Within r2SCAN+rVV10, MgSe2O6F2 (P-3) is found to have an effective mass of electrons of 0.70 m_0.
MgAg2SiSSe3 (Cm) was studied in GGA-PBEsol, where its effective mass of electrons equals 0.14 m_0.
Within optB88-vdW, BiAsTe3 (P21/m) is found to have an effective mass of electrons of 0.12 m_0.
magnesium zinc tin antimonide (MgZnSn2Sb4) (P2221) (2 + 2 superlattice) was studied in r²SCAN, where its effective mass of electrons equals 0.03 m_0.
Bi3GaS3Te3 (Pm) (on the lattice of Bi3SbS3Te3) was studied in rev-vdW-DF2, where its effective mass of electrons equals 0.29 m_0.
CsAgPS3 (C2/m) was studied in r2SCAN+rVV10, where its effective mass of electrons equals 0.47 m_0.
Na2ZrTeSe2 (C2/m) was studied in r2SCAN+rVV10, where its effective mass of electrons equals 1.00 m_0.
Within HSE, lead cadmium sulfide (Pb5CdS6) (P-3m1) (remark: doubtful) is found to have an effective mass of electrons of 0.26 m_0.